First-principles data

DFT (r2SCAN) run on Ag2B (Immm) finished: formation enthalpy = 0.8 eV/atom
DFT (r2SCAN) run on SnTi4C2Se (P-6m2), lattice parameters set to Zr4SnC2Se values finished: nearest-neighbor distance averaged over all atoms = 2.452 Å, mean Ti-site bond distance (CN = 3) = 2.254 Å
DFT (r2SCAN) run on Al4InPt3Ca2 (P-4m2) finished: unscreened plasma frequency = 5.12 eV, √⟨v_F²⟩ = 6.56 ×10⁵ m/s, product of resistivity and mean free path = 12.5 ×10⁻¹⁶ Ω m², minimum plasma frequency = 3.51 eV, max. plasma freq. = 5.76 eV, best-axis ρλ = 9.89 ×10⁻¹⁶ Ω m²
Stillinger-Weber (force field) run on ordered Cd0.6Hg0.4S0.8Se0.2 (R3m) finished: lowest optical phonon frequency at Γ (imaginary shown as negative) = 38.86 1/cm
r²SCAN+rVV10 run on NpFrS2 (P6_3/mmc) finished: mean Bader atomic volume of francium = 39.6 Å3, mean Bader atomic volume of neptunium = 21.6 Å3, mean Bader atomic volume of sulfur = 31.7 Å3
r²SCAN+rVV10 run on CdRb4Cl6 (R-3c) finished: mass density = 3.26 g/cm3, decomposition energy (negative if stable) = -16 meV/atom, cohesive energy (E_coh) = 3.23 eV/atom
r²SCAN+DMFT at 600 K with a fixed double counting run on BiRhCo (I-4m2), double counting: fixed, bands: r2scan, kelvin: 600 finished: magnetic-ion share of the DMFT DOS at the gap edge where that share is smaller (0 if gapless or if a wide band sets the gap) = 0.00 %
r²SCAN+rVV10 run on IrO2(100)/Li2Te(111), fit 3 (remark: this method failed a lab check: work of separation) finished: W_sep = 1.81 J m⁻²
r²SCAN+rVV10 run on Pt2Sn3S10 (C2/m), nanosheet, 2 layers thick finished: cleavage energy = 0.3 J m⁻²
r²SCAN+U run on SrMn2P2O8 (P-1) finished: distance to the convex hull = 0.0 meV/atom, mass density = 3.74 g/cm3
DFT (r2SCAN) run on Eu3B2O6 (C2/c), at T = 300 K finished: ω at 50% κph accumulation = 45 1/cm, ω at 90% κph accumulation = 109 1/cm
hybrid DFT (HSE06) run on Ag2GeO3 (silver metagermanate) (P4_2/n) finished: theoretical min. direct gap = 1.60 eV
BEEF-vdW run on defect chalcopyrite mercury thiogallate (I-4) finished: a-axis length = 5.688 Å, c-axis lattice parameter = 10.433 Å; vs experimental value: a = 5.507, c = 10.23 Å (defect chalcopyrite, 298 K)
hybrid DFT (HSE06) run on CrAg3I2F6 (C2/m) finished: theoretical band gap Eg = 0.3 eV
DFT (r2SCAN) run on Os2Nb2La (I4/mmm) finished: reflection dip wavelength λ_dip = 450 nm, R at the reflectance dip = 44 %
GAM run on ZnCrF6 (R-3), +2.4% uniaxial strain along [0001] finished: lowest optical phonon frequency at Γ (imaginary shown as negative) = 101.4 1/cm
hybrid DFT (HSE06) run on AlZnAgSc (F-43m), (001) plane strained biaxially by +3% finished: lowest optical phonon frequency at Γ (imaginary shown as negative) = 115.5 1/cm
DFT (r2SCAN) run on Ba2Cu2In (Cmmm) finished: C11 = 52.4 GPa, C12 = 17.8 GPa, C13 = 25.4 GPa, C22 = 30.9 GPa, C23 = 25.0 GPa, C33 = 48.1 GPa
hybrid DFT (HSE06) run on BiMg4Al3Cr4S16 (P2/m) finished: theoretical band gap Eg = 1.6 eV
hybrid DFT (HSE06) run on TaGe (P2_13) finished: theoretical band gap Eg = 0.0 eV
r²SCAN+U run on LaCoAsO6 (C2) finished: magnetic moment = 0.1 Bohr magnetons per atom
DFT (r2SCAN) run on TiMgB4 (P6/mmm) finished: mean Bader atomic volume of magnesium = 5.0 Å3, mean Bader atomic volume of titanium = 8.3 Å3, mean Bader atomic volume of boron = 10.3 Å3
r²SCAN+rVV10 run on Cs3La2TbSe6 (C2/m) finished: average QTAIM charge of Cs = 0.77 e, average QTAIM charge of La = 1.86 e, average QTAIM charge of Tb = 1.90 e, average QTAIM charge of Se = -1.32 e
DFT (r2SCAN) run on GaGd3N (Pm-3m) finished: magnetisation μ0M = 2.30 T, spin polarization of the density of states at the Fermi level = 43 %
DFT (r2SCAN) run on (100) Nb2MgS4 surface (Pnnm), 14.3 Å thick finished: nearest-neighbor distance averaged over all atoms = 2.465 Å, z_max − z_min of the slab's atomic positions = 13.71 Å, minimum distance between any two atoms = 2.412 Å
DFT (r2SCAN) run on VNbGaC (P6_3/mmc), statistically disordered mixed crystal finished: mean V–C NN distance = 2.04 Å, mean Nb–C NN distance = 2.16 Å
r²SCAN+rVV10 run on C20H16N2O8 (P-1) finished: average QTAIM charge of C = 0.43 e, average QTAIM charge of H = 0.24 e, average QTAIM charge of O = -1.23 e, average QTAIM charge of N = -1.30 e
r²SCAN + SOC run on PtFeY2C (P4/mmm) finished: Pt orbital magnetic moment (spin quantization axis along c) = 0.049 μB
DFT (r2SCAN) run on ordered NiAlGe0.5Si0.5 (Pnma) finished: spectral bandwidth of optical hyperbolicity = 0.00 eV, chroma = 13, lightness L* = 64, CIELAB a* = 0.00, CIELAB yellow-blue coordinate b* = -13, minimum plasma frequency over polarization directions = 5.55 eV
hybrid DFT (HSE06) run on MoSn3F9 (Cc) finished: theoretical min. direct gap = 3.17 eV
DFT (r2SCAN) run on RuMgLi2O4 (P2/m) finished: Vzz at the Mg nucleus = 0.44 ×10²¹ V/m², asymmetry parameter of the electric field gradient at Mg = 0.12, Mg quadrupolar coupling constant CQ (absolute value) = 2.10 MHz, highest NQR transition frequency for Mg = 0.627 MHz, Vzz at the Ru nucleus = 10.1 ×10²¹ V/m², asymmetry parameter of the electric field gradient at Ru = 0.13
DFT (r2SCAN) run on Al6Ag (P-1) finished: reflectivity at 450 nm = 85 %, reflectivity at 550 nm = 82 %, reflectivity at 633 nm = 80 %, reflectivity at 650 nm = 79 %